DFT results

orthorhombic Co10TiAl (Imm2) by EAM (force field) → conventional cell volume 287.4 Å³, number of formula units Z 2, volume per atom 11.98 Å³
tetragonal Sr5SSe4 (I4/mmm) by DFT-PBEsol → conventional cell volume 582.4 Å³, number of atoms in the cell 20
W2Ag (Fmmm) by DFT-r2SCAN → conventional cell volume (Z = 4) 196.4 Å³
K2CoF6 (Fm-3m) by DFT-r2SCAN → conventional cell volume (36 atoms) 541.0 Å³
tetragonal SrCu2O2 (I41/amd) by DFT-r2SCAN → conventional cell volume (20 atoms) 291.8 Å³
tetragonal PbMg3Ga8Sn4N16 (I-4m2) by r2SCANh → conventional cell volume 827.5 Å³, number of atoms in the cell 64, volume per atom 12.93 Å³
triclinic NaLiAs2S4 (P1) by DFT-r2SCAN → conventional cell volume 175.0 Å³, number of formula units Z 1, volume per atom 21.88 Å³
tetragonal Cs2CdGeTe4 (I-42m) by DFT-r2SCAN → conventional cell volume 631.2 Å³, number of formula units Z 2
orthorhombic KAuS (Pnma) by DFT-PBEsol → conventional cell volume (12 atoms) 366.6 Å³
rhombohedral Mg2RuGa3 (R-3m) by DFT-HSE06 → conventional cell volume (hexagonal axes) 297.0 Å³, number of atoms in the cell 18
tetragonal Mg2Ir5B2As (P4/mbm) by DFT-r2SCAN → conventional cell volume 261.4 Å³, number of formula units Z 2
orthorhombic TiTaN3 (Ibca) by DFT-r2SCAN → conventional cell volume 887.2 Å³, number of atoms in the cell 80
cristobalite-like BPO4 by MACE-MPA-0+D3(BJ) (machine-learned potential) → conventional cell volume (Z = 2) 127.2 Å³
cubic TaFe3 (Fm-3m) by DFT-r2SCAN → conventional cell volume (Z = 4) 209.2 Å³
monoclinic Lu2O2(O2) (P21/c) by DFT-r2SCAN → conventional cell volume (Z = 2) 145.7 Å³
orthorhombic Au3AgBi2In2 (Fmmm) by DFT-PBEsol → conventional cell volume (64 atoms) 1392 Å³
monoclinic LiCo2O4 (C2/c) by r2SCAN+U → conventional cell volume 253.1 Å³, number of atoms in the cell 28
hexagonal Al2CGe (P63/mmc) by MACE-MPA-0 (machine-learned potential) → conventional cell volume (Z = 2) 111.6 Å³
Co3Cu2Al (C2/m) by SevenNet-0 (machine-learned potential) → conventional cell volume 138.1 Å³, number of atoms in the cell 12, volume per atom 11.51 Å³
monoclinic Cd3HgZn2Se6 (Cm) by DFT-r2SCAN → conventional cell volume 644.4 Å³, number of atoms in the cell 24, volume per atom 26.85 Å³
orthorhombic Ag2B (Pnnm) by DFT-PBEsol → conventional cell volume 87.03 Å³, number of formula units Z 2, volume per atom 14.51 Å³
tetragonal InGa3P4 (P-4m2) by DFT-PBEsol → conventional cell volume (8 atoms) 170.7 Å³
Zn11SnW12O48 (C2) by r2SCANh → conventional cell volume (Z = 2) 1598 Å³
tetragonal SrLa2O2 (I4/mmm) by r2SCAN+rVV10 → conventional cell volume 323.6 Å³, number of atoms in the cell 10, volume per atom 32.36 Å³